First-principles data

CrSi2-type HfSn2 / r2SCAN / volume of the unit cell (Z = 3) 200.4 Å³
In2Zr8N9 [R-3m] / PBEsol / volume of the unit cell (hexagonal axes, 57 atoms) 759.8 Å³
Ta3Ag2 [I4/mmm] / MACE-MPA-0 (machine-learned potential) / volume of the unit cell 179.2 Å³ / number of formula units Z 2
PrPd2Ga [No. 62] / r2SCAN / volume of the unit cell (Z = 4) 310.7 Å³
Y2Ni2O7 [No. 227] / r2SCAN / volume of the unit cell (Z = 8) 943.4 Å³
ordered Hg0.4Cd0.4Zn0.2Se [No. 119] / HSEsol / volume of the unit cell 539.2 Å³ / number of atoms in the cell 20
Hf3Ge3N8 [R3] / PBE / volume of the unit cell (hexagonal axes, Z = 3) 572.1 Å³
Ba2TiTaO6 [Fm-3m] / PBEsol / volume of the unit cell 522.7 Å³ / number of atoms in the cell 40
MgCdTe2 [I-42d] / r2SCAN / volume of the unit cell (16 atoms) 551.9 Å³
GaAlAsSb [No. 156] / PBEsol / volume of the unit cell 103.9 Å³ / number of formula units Z 1
Ca4MnCoTa2O12 [No. 2] / SevenNet-0 (machine-learned potential) / volume of the unit cell 240.3 Å³ / number of formula units Z 1
NaTaOH3 [P-1] / PET-OMat-S (machine-learned potential) / volume of the unit cell (Z = 2) 140.6 Å³ / volume per atom 11.71 Å³
TaMoIr3Co3 [No. 38] / r2SCAN (remark: doubtful: the cells may be in different spin or electronic states, so their differences needn't come from the stated change) / volume of the unit cell (16 atoms) 211.6 Å³ / volume per atom 13.23 Å³
Ba5BiPO2 [No. 8] / SevenNet-0+D3(BJ) (machine-learned potential) / volume of the unit cell 588.0 Å³ / number of atoms in the cell 18
In3GaAs3Bi [No. 38] / r2SCAN+D3(BJ)-ATM / volume of the unit cell (Z = 2) 464.5 Å³
KMn3Sb4 [No. 164] / r2SCAN / volume of the unit cell 205.1 Å³ / number of formula units Z 1
In2AlAs2Sb [No. 156] / SCAN+rVV10 / volume of the unit cell (Z = 1) 169.0 Å³
In4PAsSb2 [No. 5] / r2SCAN / volume of the unit cell 494.1 Å³ / number of formula units Z 2 / volume per atom 30.88 Å³
Cd4SSe3 [No. 12] / MACE-MPA-0 (machine-learned potential) / volume of the unit cell 367.5 Å³ / number of formula units Z 2
PdAu6Sn [I4/mmm] / LDA / volume of the unit cell (Z = 2) 271.4 Å³
Ta4W18SbP [No. 99] / r2SCAN / volume of the unit cell 392.6 Å³ / number of formula units Z 1 / volume per atom 16.36 Å³
PtP2 [No. 58] / r2SCAN / volume of the unit cell (6 atoms) 96.30 Å³
NaBaBi(BO3)2 [No. 148] / r2SCAN+rVV10 / volume of the unit cell (hexagonal axes) 889.0 Å³ / number of atoms in the cell 66
Na2AgCuTe2 [No. 187] / mBEEF / volume of the unit cell (6 atoms) 152.4 Å³
TaNbP2 [No. 5] / PET-OMAD-S (machine-learned potential) / volume of the unit cell 372.2 Å³ / number of formula units Z 6
Ba2PdP3 [No. 14] / r2SCAN+rVV10 / volume of the unit cell (Z = 4) 595.4 Å³
α-Sr3(PO4)2 / r2SCAN / volume of the unit cell (hexagonal axes) 498.8 Å³ / number of formula units Z 3 / volume per atom 12.79 Å³
wurtzite BN / r2SCAN / volume of the unit cell 23.59 Å³ / number of formula units Z 2
Co4H [P-3m1] / r2SCAN / volume of the unit cell (5 atoms) 44.45 Å³
Sc2Zn17 [No. 166] / r2SCAN / volume of the unit cell (hexagonal axes, Z = 3) 848.7 Å³
Sc2Au2SnSi [No. 6] / r2SCAN / volume of the unit cell 503.3 Å³ / number of formula units Z 4
CuMg14CoO16 [No. 47] / r2SCAN+U / volume of the unit cell 298.6 Å³ / number of formula units Z 1